Na4GaCl5 (C2/m), biaxial ε∥ = -2%, (001) plane; HSE06; first-shell Cl bond distance (max.) 2.977 Å; lattice strain perpendicular to the (001) planes 1.561 %